Computed values

DFT (r2SCAN) run on La2Ag3ZnIn4 (P-4m2) finished: N(EF) = 0.50 per eV per atom